Calculated properties

compound, symmetry, case, functional, result
Nd3O3(PO4), C2/m, -, r²SCAN, electron effective mass m* 0.79 m_e
Mg3TeSe2, Cc, electrons, HSE06 + spin-orbit coupling, maximum power factor divided by relaxation time at 300 K with a Seebeck coefficient magnitude of at least 100 μV/K 1.8 ×10¹⁰ W/(m K² s); maximum power factor divided by relaxation time at 600 K with a Seebeck coefficient magnitude of at least 100 μV/K 5.1 ×10¹⁰ W/(m K² s); maximum power factor divided by relaxation time at 900 K with a Seebeck coefficient magnitude of at least 100 μV/K 25 ×10¹⁰ W/(m K² s)
BaZn2, C2/m, -, r²SCAN, Ba 5d projected DOS at the Fermi level (states/eV per Ba atom) 0.74; Zn 3d projected DOS at the Fermi level (states/eV per Zn atom) 0.005
Hf3Zr3MnBi2, P-62m, -, r²SCAN, bandgap calculated with spin–orbit coupling (SOC) 0.00 eV
Ir2Zn2Ga, P4/mbm, -, r²SCAN, DOS at the Fermi level 0.28 per eV per atom
perovskite yttrium scandate (100) surface, -, "top layer 2 O, then YO", r²SCAN, Δz of surface O (positive away from the slab center) -0.30 Å
ScNb5, Cmmm, -, r²SCAN, "Sc 3d PDOS per atom integrated over occupied states 1.8; scandium 3d band centre (filled states only, Fermi level at zero) -1.42 eV; Nb 4d PDOS per atom integrated over occupied states 4.3; niobium 4d band centre (filled states only, Fermi level at zero) -1.61 eV"
Cr3Rh13, Amm2, -, r²SCAN, E_f -0.1 eV atom⁻¹
Ta3Pb, P4/mmm, -, HISS, wavenumber of the lowest-lying optical phonon at the Brillouin zone centre (negative if imaginary) 116.2 1/cm
CsKSeF6, P312, -, r²SCAN, wavenumber of the lowest-lying optical phonon at the Brillouin zone centre (negative if imaginary) -48.26 1/cm; average electronic part of the relative permittivity 2.040; polarization-averaged long-wavelength refractive index 1.428; birefringence (ne − no) -0.021
Li4Pt3O8, R-3m, -, r²SCAN, mean Li Bader volume 3.2 Å^3; mean Pt Bader volume 12.6 Å^3; mean O Bader volume 13.5 Å^3
NaH2SI, Pmma, -, r²SCAN, wavenumber of the lowest-lying optical phonon at the Brillouin zone centre (negative if imaginary) 43.71 1/cm; average electronic part of the relative permittivity 2.890; polarization-averaged long-wavelength refractive index 1.700